Calculated properties

Task: estimate the DFT (r2SCAN) result for tetragonal FeNi₂Zn in P4/mmm.
Answer: modulus of rigidity 74.2 GPa, Young's modulus of elasticity 195 GPa, ν 0.32, D_calc 8.67 g/cc, bulk modulus 175 GPa and universal anisotropy 1.3

Task: estimate the r2SCAN+rVV10 result for rhombohedral ordered MgSe₀.₅S₀.₅ in R3̄m.
Answer: modulus of rigidity 48 GPa and Young's modulus of elasticity 118 GPa